Simulation summary

| formula | symmetry | case | functional | remark | result |
|---|---|---|---|---|---|
| Mg3Hf2TiN6 | C2/m | - | r²SCAN | - | distance to the next valence band 0.00 eV |
| SrNbWO6 | No. 2 | - | r²SCAN | - | net magnetic moment 0.0 μB per atom |
| Ba2Cu3O5 | No. 71 | (101) slab, outermost layer Ba, subsurface O | r²SCAN | - | outer atoms move out from slab middle (Ba) -0.20 Å |
| cubic Si (110)/tetragonal AgAlS2 (110) stack | - | - | r2SCAN+rVV10 with dielectric-dependent hybrid r2SCAN band edges | this method missed its lab check | valence offset (film less substrate) 2.05 eV; conduction offset (film less substrate) -0.64 eV |
| TlF | No. 59 | (010) slab, 4.4 Å thick | SevenNet-0 (machine-learned potential) | - | surface energy 0.2 J/m² |
| CoIrAl2 | No. 123 | 4/4 superlattice | HSE | - | net magnetic moment 0.2 μB per atom |
| YBiMg2O6 | No. 146 | electrons as charge carriers | HSE06+SOC | - | Seebeck coefficient at 300 K (doping 1e+18 per cm³) -417 μV/K; Seebeck coefficient at 300 K (doping 1e+19 per cm³) -226 μV/K; Seebeck coefficient at 300 K (doping 1e+20 per cm³) -77 μV/K; Seebeck coefficient at 300 K (doping 1e+21 per cm³) -17 μV/K |
| PbSnO3 | Fd-3m | - | r²SCAN | - | unscreened plasma energy of free electrons 1.50 eV; lowest plasmon 20.67 eV; sunlight absorbed by an opaque piece 82 %; daylight through a 10 nm film 78 %; mean interband ε2 from 800 to 2500 nm 3.9 |
| Fm-3m Rh(100) on Fdd2 Ag2O3(010) | - | - | r2SCAN+rVV10 | - | shortest distance across 1.97 Å; interface dipole -1.09 eV |
| VFeCoRu | No. 47 | 99Ru Mössbauer spectroscopy | r²SCAN | - | isomer shift against Ru metal (Ru) 0.07 mm/s; quadrupole coupling (Ru) -0.41 mm/s; field gradient Vzz (Ru) -5.30 ×10²¹ V/m²; field gradient's asymmetry (Ru) 0.91 |
| Fe8Si2B3 | No. 59 | - | r²SCAN | - | field gradient Vzz (Si) 3.42 ×10²¹ V/m²; field gradient's asymmetry (Si) 0.53 |
| Ba3OS2 | No. 164 | P3m1 configuration, 17% heteroatomic pairs | SevenNet-l3i5 (machine-learned potential) | - | elastic constant C44 29.05 GPa; highest zone-centre vibration of the computed cell 282.3 cm⁻¹; energy relative to the P-3m1 order with 33% unlike pairs -0.846 meV/atom; Poisson's ratio (Hill average) 0.297; longitudinal speed of sound in a polycrystal 3.989 km/s; transverse speed of sound in a polycrystal 2.143 km/s |
| LaGdCuTiO6 | P21/m | - | r2SCAN+U | without LO-TO splitting | highest zone-center phonon frequency 728 cm⁻¹ |
| TaSnSe2 | No. 187 | -2.25% strain along the [1-100] axis, no transverse cell relaxation | HSE | - | density of states within about 0.2 eV of the Fermi level 0.296 states/eV per atom; mean Fermi velocity 5.745 10⁵ m/s; energy relative to the unstrained cell 5.895 meV/atom; uniaxial stress, positive in tension -3.670 GPa |
| GeSi7 | No. 215 | (100) slab | r²SCAN | may be polar | surface energy 1.4 J/m² |
| La2Ti3O9 | No. 4 | - | r²SCAN | - | elastic constant (C44) 16.8 GPa; elastic constant (C55) 27.7 GPa; elastic constant (C66) 38.5 GPa; elastic constant (C15) -1.2 GPa; elastic constant (C25) -11.6 GPa; elastic constant (C35) -20.8 GPa |
| BaCuSn2 | No. 63 | - | r²SCAN | - | superconducting gap 0.076 meV; London penetration depth 57 nm; coherence length 1200 nm; Sommerfeld coefficient with phonon enhancement 5.8 mJ/(K² mol of formula units); states of both spins at Fermi level 0.42 per eV per atom; plasma energy 4.2 eV |
| Ba4Sn3O10 | Cmce | - | r²SCAN | - | electron density of states mass 0.40 m_e; effective density of conduction states at 300 K 6.4e+18 per cm³; distance to the next conduction band 0.76 eV; hole mass 4.7 m_e; hole density of states mass 7.9 m_e; effective density of valence states at 300 K 5.6e+20 per cm³ |
| LiAlP2S6 | No. 163 | (0001) slab | r2SCAN+rVV10 | - | surface ionization energy 6.8 eV |
| RbPaOCl4 | C2/m | - | r2SCAN+rVV10 | - | hole mass (along b) 1.1 m_e; hole mass (at 7° from a) 2.4 m_e; hole mass (at 7° from the normal to the ab plane) 3.9 m_e |
| Ag3SbS4 | No. 62 | without spin polarization | r2SCAN+rVV10 | - | volume 23 Å³ per atom |
| TaNi5 | No. 189 | -4.5% strain applied along the [0001] axis | r²SCAN | - | lowest optical phonon at the zone centre (negative if imaginary) 151.8 cm⁻¹ |
| Sr2LaZn6 | No. 191 | - | r²SCAN | - | resistivity times mean free path along worst axis 16.6 ×10⁻¹⁶ Ω m² |
| L21 TiFe2Al | - | - | DFT-LDA | - | density of states within about 0.2 eV of the Fermi level 0.968 states/eV per atom; mean Fermi velocity 2.249 10⁵ m/s; spin polarisation near the Fermi level -55.35 %; largest spin moment on one atom 0.500 μB |